First-principles data

r²SCAN gives Ru2CoSc3 (Cmmm) a bulk modulus of 130 GPa.